Computed values

At the r2SCAN level, tetragonal intermetallic LiMnZn6 (P4/mmm, tetragonal) shows an energy of formation of -0.11 eV/atom.

At the r2SCAN+rVV10 level, orthorhombic GaCuCs4Po4 (I222, orthorhombic) shows a net moment of 0.00 μB/atom.

At the r2SCAN level, tetragonal intermetallic Sr2Pt3GaSn4 (P-4m2, tetragonal) shows a permittivity at 633 nm (ε1) of -9.2 and a permittivity at 633 nm (ε2) of 15.

According to r2SCAN+rVV10, Hg2TcI8 (C2/m) has a volume of 38.5 Å³/atom.